r2SCAN gives Hf₂IrCuSn₂ (#122) a magnetic moment of 0.00 Bohr magnetons per atom.
r2SCAN+rVV10 predicts that RbBaP (Pnma) has a formation energy from the elements of -0.90 eV per atom.
PET-MAD-S 1.6 (machine-learned potential) predicts that TaW₃ (#65) has a volume of 16.4 Å³ per atom.
PBEsol gives Si₂GeC (#115) a density of states within about 0.4 eV of the Fermi energy of 0.191 states/eV per atom and a maximum zone-centre phonon frequency ω_max of the modelled cell of 610.1 cm⁻¹.
PBEsol predicts that InAlAsSb (#156) has a lattice parameter along the a axis of 4.318 Å, a cell length c of 7.083 Å, a crystal density of 4.915 g/cc, a mean nearest-neighbour (NN) spacing of 2.558 Å, a minimum first-shell coordination distance d_min of Sb of 2.654 Å and a maximum distance from Sb to its first-shell neighbors of 2.819 Å.
r2SCAN, averaged at 300 K gives LaAgO₂ (#14) a mean hole effective mass m_h* of 1.17 m₀.
r2SCAN gives rocksalt ScO a width of the transparency window above the lowest plasmon of 2.75 eV, an energy width of the hyperbolic regime of 0.00 eV, a chroma C* of 4, a CIELAB L* of 96, a color coordinate a* of 0.00 and a b* component in CIE L*a*b* color space of 4.
r2SCAN, from the optical spectrum gives HfMoP (#139) an ω_p,intra of 5.06 eV.